Computed values

Task: estimate the r2SCAN+U+rVV10 result for RbNiRhBr₆ (space group P312, No. 149).
Answer: effective density of states at the valence band edge at 300 K 1.1e+21 per cm³, energy offset ΔE to the next same-spin valence band 0.00 eV and energy spacing ΔE between the α- and β-spin valence-band tops 0.01 eV

Q: What does DFT-r2SCAN give for BaZn₃Ga₂ (space group C2/m, No. 12)?
A: The zz component of the Ba electric-field-gradient tensor in its principal axis system is 11.4 ×10²¹ V/m², the asymmetry parameter of the electric field gradient at Ba is 0.32, the modulus of the barium nuclear quadrupole coupling e²Qq/h is 64.9 MHz and the frequency of the uppermost Ba NQR line is 33.0 MHz.

Q: What does r2SCAN+rVV10 give for a random mixed crystal of CdSnₓSi₁₋ₓP₂ (x = 0.233) (space group I4̄2d, No. 122)?
A: The mixing energy is 8.8 meV atom⁻¹, the interaction parameter Ω is 0.197 eV per shared site, the calculated density is 4.23 g/cc and the (V − V_Vegard)/V_Vegard is -0.1 %.

Q: What does r2SCAN with HSE06 band edges give for the point defect V_Si in InSiO₃ (space group P3̄1m, No. 162) (Δμ at the growth limit of lowest defect ΔHf) (remark: further charges may be stable)?
A: The defect formation energy at the valence band maximum (q = +1) is 11.61 eV, the defect formation energy at the valence band maximum (q = 0) is 12.05 eV, the defect formation energy at the valence band maximum (q = -1) is 12.98 eV, the defect formation energy at the valence band maximum (q = -2) is 14.71 eV, the defect formation energy at the valence band maximum (q = -3) is 16.95 eV and the defect formation energy at the valence band maximum (q = -4) is 19.52 eV.